Computed values

[DFT (r2SCAN)] Co8Si (space group I4/mmm): ρ = 8.50 g/cm3, cohesion energy = 4.75 eV atom⁻¹, density of states at the Fermi energy = 0.61 per eV per atom
[r²SCAN+U+rVV10] CuMn3Br8 (space group C2/m): ρ = 4.59 g/cm3
[r²SCAN+rVV10] Ge₄₄Te₂₃Si₂₁Se₁₂ glass (remark: a learned potential made the glass): mass density = 4.73 g/cm3
[DFT (r2SCAN)] Fe5Ni6Ge (space group Immm): ρ = 8.59 g/cm3, energy relative to competing phases = 21 meV atom⁻¹, cohesion energy = 4.71 eV atom⁻¹, density of states at the Fermi energy = 0.52 per eV per atom
[r²SCAN+rVV10] In₂O₃-SiO₂-GeO₂ glass (34.2 mol% In₂O₃ and 29.5 mol% GeO₂, balance SiO₂) (remark: a learned potential made the glass): mass density = 5.08 g/cm3
[DFT (r2SCAN)] Sn₃C₃Si₂ (space group P3m1, #156): ρ = 5.548 g/cm3, avg. NN distance rNN = 2.182 Å, a-axis lattice constant = 3.549 Å, cell length c = 12.30 Å, average of the 4 shortest interatomic distances from the C site = 2.166 Å
[r²SCAN+rVV10] Pd7InGa2 (space group I4/mmm): ρ = 10.40 g/cm3, energy relative to competing phases = 74 meV atom⁻¹, cohesion energy = 4.51 eV atom⁻¹, density of states at the Fermi energy = 0.22 per eV per atom
[HSE06+D3] RhPdCu₃Be₅ (space group R3m, #160): ρ = 7.66 g/cm3, energy relative to competing phases = 51 meV atom⁻¹